Sc2GaAl in Pmma was studied in r2SCAN, where its ωp equals 3.48 eV, its √⟨v_F²⟩ equals 4.65 ×10⁵ m/s, its ρλ equals 20.2 ×10⁻¹⁶ Ω m², its ħω_p,min equals 3.38 eV, its ωp,max equals 3.62 eV and its resistivity × MFP along the best axis equals 19.2 ×10⁻¹⁶ Ω m².

Within r2SCAN+rVV10, Am₂I₃O in C2/m, monoclinic is found to have an ωp of 0.41 eV, a √⟨v_F²⟩ of 0.53 ×10⁵ m/s, a ρλ of 173 ×10⁻¹⁶ Ω m², a ħω_p,min of 0.22 eV, an ωp,max of 0.55 eV and a resistivity × MFP along the best axis of 106 ×10⁻¹⁶ Ω m².